Simulation summary

formula  space group  functional  unit cell volume [Å³]  number of atoms in the cell
ScCuPb  P63mc  r²SCAN  120.2  6